DFT results

Within DFT (r2SCAN), N1 P1 Pa1 Pd1 (P4/nmm) is found to have a states at the Fermi level per eV per atom of its element (Pa 6d) of 0.37, a states at the Fermi level per eV per atom of its element (Pa 5f) of 1.16, a states at the Fermi level per eV per atom of its element (Pd 4d) of 1.04, a states at the Fermi level per eV per atom of its element (P 3p) of 1.02 and a states at the Fermi level per eV per atom of its element (N 2p) of 0.080.

Within DFT (r2SCAN), O1 Si1 Zr3 (Cmcm) is found to have a states at the Fermi level per eV per atom of its element (Zr 4d) of 0.46, a states at the Fermi level per eV per atom of its element (Si 3p) of 0.067 and a states at the Fermi level per eV per atom of its element (O 2p) of 0.060.